Calculated properties

Mg2Be3Se4Te (Imm2) / MACE-MPA-0 (machine-learned potential) / unit cell volume: 441.4 Å³ / number of atoms in the cell: 20 / volume per atom: 22.07 Å³